Formula; Space group; Case; Method; Result
Al2Ge2O7; P2_1/c; holes in the valence band; HSE06 with spin–orbit coupling; "S at carrier concentration 1e+18 cm⁻³ and T = 300 K 744 uV/K; S at carrier concentration 1e+19 cm⁻³ and T = 300 K 546 uV/K; S at carrier concentration 1e+20 cm⁻³ and T = 300 K 350 uV/K; S at carrier concentration 1e+21 cm⁻³ and T = 300 K 169 uV/K"
H4MnBi3NS6; R3; -; PET-OMat-S (machine-learned potential); "Hill shear modulus 10.17 GPa; modulus of elasticity (Hill average) 26.79 GPa; elastic stiffness constant C11 32.42 GPa; elastic stiffness constant C12 22.46 GPa; elastic stiffness constant C13 14.81 GPa; elastic stiffness constant C33 51.02 GPa"
Y-Ru-Cu-Ga compound Y2RuCu3Ga4; P-4m2; -; r2SCAN; "elastic constant C11 165 GPa; elastic constant C12 79.8 GPa; elastic constant C13 93.6 GPa; elastic constant C33 166 GPa; elastic constant C44 60.8 GPa; elastic constant C66 62.3 GPa"
ZrTiCS; P-6m2; -; r2SCAN; "ratio of absorption cross-section to particle volume for a small sphere suspended in water at wavelengths of 400 to 700 nm 20 μm²/μm³; ratio of absorption cross-section to particle volume for a small sphere suspended in water at wavelengths of 700 to 1350 nm 6.3 μm²/μm³"
TiRu (110) (Pm-3m)/SiO2 (10-10) (P3_221) stack; -; -; r2SCAN+rVV10; minimum interfacial distance 1.94 angstrom
rubidium thallium yttrium sulfide RbTlY2S4; P-6m2; -; r2SCAN+rVV10 shifted to the HSE06 gap; "optical absorption edge at 1 μm⁻¹ (direct transitions only) 3.67 eV; theoretical energy difference ΔE (absorption onset minus band gap) 0.87 eV; optical absorption edge at 10 μm⁻¹ (direct transitions only) 3.91 eV; direct absorption coefficient at 589 nm 0.00 per μm; ideal PCE at 0.5 μm absorber thickness (direct transitions only) 0.5 %"
Fe-Ir compound FeIr2; P-3m1; -; r2SCAN; "ε1 at 633 nm -18; imaginary part of the dielectric constant at a wavelength of 633 nm 29"
Ta3Ni2Si; Fd-3m; (100) surface, ending in 2 Ni over Ta; r2SCAN; vacuum work function 4.66 eV
SrSiF; R-3m; -; r2SCAN; "per-atom electron population of the occupied Si(3p) states 3.2; band center ε_3p − E_VBM of occupied Si states -3.07 eV; per-atom electron population of the occupied F(2p) states 5.8; band center ε_2p − E_VBM of occupied F states -6.83 eV"
infinite-layer LaNiO2; -; -; r2SCAN+U; "1D u_rms(La) at 0 K 0.035 angstrom; 1D u_rms(Ni) at 0 K 0.042 angstrom; 1D u_rms(O) at 0 K 0.061 angstrom"
sodium calcium uranium bromide NaCaUBr6; P-31c; -; r2SCAN+U; formation energy per atom -1.96 eV/atom
C13H8F2O; C2/c; -; r2SCAN+rVV10; formation energy per atom -0.23 eV/atom